r2SCAN run on Ba3Pd2Zn3 (space group Cmcm, orthorhombic) finished: interband ε2 (3 eV) = 7.4, interband ε2 (5 eV) = 3.1